{"compound": "AuGe2PtSc2", "space_group": "P3m1", "method": "DFT (r2SCAN)", "ρ_a(300 K) [uOhm cm]": 23, "c-axis resistivity at 300 K [uOhm cm]": 32}
{"compound": "1T-rhodium ditelluride", "method": "DFT (r2SCAN)", "ρ_a(300 K) [uOhm cm]": 31, "c-axis resistivity at 300 K [uOhm cm]": 62}